| Compound | Space group | Functional | d_NN(Rh–Si) [Å] | d_NN(Ba–Si) [Å] |
|---|---|---|---|---|
| barium rhodium silicide (BaRh3Si2) | P6/mmm, #191 | r2SCAN | 2.44 | 3.38 |